Calculated properties

PBEsol gives Zn3RuCa2 [R-3m, rhombohedral] a volume of the unit cell (hexagonal axes, Z = 3) of 326.3 Å³ and a volume per atom of 18.13 Å³.
PBEsol predicts that BaSrSnPbO6 [F-43m] has a volume of the unit cell (Z = 4) of 580.1 Å³.
rev-vdW-DF2 predicts that Pt2SSe3 [P2_1/m, monoclinic] has a volume of the unit cell of 240.3 Å³ and a number of atoms in the cell of 12.
r2SCAN predicts that Ti2GeO6 [P4_2/mnm, tetragonal] has a volume of the unit cell (18 atoms) of 181.3 Å³.
PBE predicts that copper cobalt tin selenide [C2, monoclinic] has a volume of the unit cell of 370.7 Å³ and a number of formula units Z of 2.
LDA gives Sn3SiGe4 [P-43m, cubic] a volume of the unit cell of 206.3 Å³ and a number of atoms in the cell of 8.
SevenNet-0 (machine-learned potential) gives calcium hafnate [R-3, rhombohedral] a volume of the unit cell (hexagonal axes, 30 atoms) of 412.8 Å³.
PBEsol predicts that Pt5Te4 [P2_1/c, monoclinic] has a volume of the unit cell (18 atoms) of 383.7 Å³.
SG4 predicts that Ga2Co2Ge [P-3m1, trigonal] has a volume of the unit cell of 66.06 Å³ and a number of atoms in the cell of 5.
r2SCAN+SOC gives PtAgMo [Cmmm, orthorhombic] a volume of the unit cell (12 atoms) of 189.7 Å³.
BEEF-vdW gives Cs2KMoBr3F3 [Fmm2] a volume of the unit cell of 1225 Å³ and a number of atoms in the cell of 40.
r2SCAN predicts that Zr3TaC4 [Cmmm] has a volume of the unit cell of 199.9 Å³ and a number of atoms in the cell of 16.